Calculated properties

With r2SCAN, we obtain for Sc2Pd9Pt (P4/mmm) a convex hull distance ΔE_hull of 42 meV/atom, a cohesive energy (E_coh) of 4.81 eV atom⁻¹, a density of states at the Fermi energy of 0.68 per eV per atom, a γ_bare of 19.1 mJ/(mol K²), a density of 11.13 g/cm³ and a formation energy with SOC of -0.589 eV atom⁻¹. Calculations on Ag₂AlF₅ (Immm) with r2SCAN yield a C_V at 50 K of 48.0 J/(mol K), a C_V at 100 K of 91.2 J/(mol K), a C_V at 200 K of 144.0 J/(mol K), a C_V at 298 K of 168.0 J/(mol K), a C_V at 600 K of 190.4 J/(mol K) and a C_V at 1000 K of 196.0 J/(mol K). With PBEsol+DMFT, we obtain for Co4Ga3Sn (R-3m) an electronic specific heat coefficient C_el/T of 43.608 mJ/(mol K²). Calculations on Mg2Rh2AgZn5 (P4/mbm) with r2SCAN yield a convex hull distance ΔE_hull of 82 meV/atom, a cohesive energy (E_coh) of 2.74 eV atom⁻¹, a density of states at the Fermi energy of 0.31 per eV per atom, a γ_bare of 7.4 mJ/(mol K²) and a density of 7.22 g/cm³. Calculations on Mn(AsF₆)₂ (manganese(II) hexafluoroarsenate) (P-1) with r2SCAN+U+rVV10 yield a C_V at 50 K of 66 J/(mol K), a C_V at 100 K of 134 J/(mol K), a C_V at 200 K of 234 J/(mol K), a C_V at 298 K of 290 J/(mol K), a C_V at 600 K of 348 J/(mol K) and a C_V at 1000 K of 364 J/(mol K). With r2SCAN, we obtain for Sc₆GeP₂Te₃ (C2/m) a convex hull distance ΔE_hull of 30 meV/atom, a cohesive energy (E_coh) of 4.92 eV atom⁻¹, a density of states at the Fermi energy of 0.39 per eV per atom, a γ_bare of 11.0 mJ/(mol K²), a density of 4.87 g/cm³ and a formation energy with SOC of -1.444 eV atom⁻¹. Calculations on SrAl2O4 (P21) with r2SCAN, harmonic, at constant volume yield a harmonic heat capacity at 298 K by r2SCAN of 121.8 J/(mol K). In the lab, it shows a heat capacity of 119.03 J/(mol K) (298 K). Calculations on La3In (P63/mmc) with r2SCAN yield a convex hull distance ΔE_hull of 0.0 meV/atom, a cohesive energy (E_coh) of 3.94 eV atom⁻¹, a density of states at the Fermi energy of 1.10 per eV per atom, a γ_bare of 10.40 mJ/(mol K²) and a density of 6.69 g/cm³. Calculations on Ge3Sb2O9 (P63/m) with r2SCAN+rVV10, harmonic, at constant volume yield a harmonic heat capacity at 298 K by r2SCAN of 259 J/(mol K). With a learned potential, harmonic, at constant volume, without any electrons' part, on a structure that the potential relaxed and DFT didn't, we obtain for HfZr₂TiPt₄ (Pm) a harmonic phonon heat capacity at 298 K calculated with a machine-learned potential of 191.2 J/(mol K). Calculations on WMo (Cmmm) with r2SCAN yield a lowest Γ-point phonon frequency excluding acoustic modes (imaginary reported as negative) of 142.6 cm-1, an orientation-averaged linear thermal expansion coefficient α_L(300 K) of 4.664 ppm/K, a thermodynamic Grüneisen parameter γ_th at room temperature of 1.669, an isobaric heat capacity C_p at room temperature of 47.74 J/(mol K) and an entropy at 298.15 K of 60.90 J/(mol K). Calculations on MnHf(AsO₄)₂ (I-4m2) with r2SCAN+U yield a C_V at 50 K of 31 J/(mol K), a C_V at 100 K of 95 J/(mol K), a C_V at 200 K of 176 J/(mol K), a C_V at 298 K of 218 J/(mol K), a C_V at 600 K of 271 J/(mol K) and a C_V at 1000 K of 288 J/(mol K).